DFT results

r2SCAN+U predicts that CuZn7Ni8O16 (C2/m) has a maximum local moment m_max of 1.69 Bohr magnetons and a μ_0M_s of 0.00 T.
r2SCAN+U predicts that Mn23SnF48 (P1) has a maximum local moment m_max of 4.28 Bohr magnetons, a μ_0M_s of 0.06 T and an energy of the lowest non-ferromagnetic order relative to the ferromagnetic state of -17 meV per magnetic atom.
r2SCAN+U predicts that SrCuF4 (I4/mcm) has a maximum local moment m_max of 0.79 Bohr magnetons, a μ_0M_s of 0.00 T and an energy of the lowest non-ferromagnetic order relative to the ferromagnetic state of -1 meV per magnetic atom.
r2SCAN+rVV10 gives BaPr3Cu4 (P3m1) (remark: 4f moments left out; the magnetic order is undecided) a maximum local moment m_max of 0.13 Bohr magnetons, a μ_0M_s of 0.02 T and an absolute value of the spin polarization at EF of 5 %.
DFT-r2SCAN gives Ag24RhSb7O32 (P1) (remark: the magnetic order is undecided) a maximum local moment m_max of 0.66 Bohr magnetons, a μ_0M_s of 0.03 T and an energy of the lowest non-ferromagnetic order relative to the ferromagnetic state of 0.0 meV per magnetic atom.
r2SCAN+U gives CrMoO3 (R-3) a maximum local moment m_max of 2.42 Bohr magnetons, a μ_0M_s of 0.00 T and an energy of the lowest non-ferromagnetic order relative to the ferromagnetic state of -171 meV per magnetic atom.
r2SCAN+U predicts that InTiF4 (Pnma) has a maximum local moment m_max of 0.70 Bohr magnetons, a μ_0M_s of 0.00 T and an energy of the lowest non-ferromagnetic order relative to the ferromagnetic state of -9 meV per magnetic atom.
DFT-r2SCAN gives Ni2Rh3 (C2/m) a maximum local moment m_max of 0.95 Bohr magnetons, a μ_0M_s of 0.62 T, an absolute value of the spin polarization at EF of 12 % and an energy of the lowest non-ferromagnetic order relative to the ferromagnetic state of 14 meV per magnetic atom.